{"compound": "Cs₃Ag₂CoCl₉", "space_group": "P3̄m1, no. 164", "method": "r2SCAN+U+rVV10", "closest Co–Cl contact distance [Å]": 2.44, "closest Ag–Cl contact distance [Å]": 2.54, "closest Cs–Cl contact distance [Å]": 3.56}
{"compound": "La4PTe3", "space_group": "Cmmm", "method": "r2SCAN+rVV10", "closest La–P contact distance [Å]": 2.97, "closest La–Te contact distance [Å]": 3.19}
{"compound": "PdSiS", "space_group": "Pca2₁, no. 29", "method": "r2SCAN", "closest Si–S contact distance [Å]": 2.18, "closest Pd–Si contact distance [Å]": 2.38}
{"compound": "Co₂Rh₃Ir₃", "space_group": "Immm, no. 71", "method": "r2SCAN", "closest Co–Ir contact distance [Å]": 2.57, "closest Co–Rh contact distance [Å]": 2.58, "closest Rh–Ir contact distance [Å]": 2.69, "smallest rhodium–rhodium separation d_min [Å]": 2.69}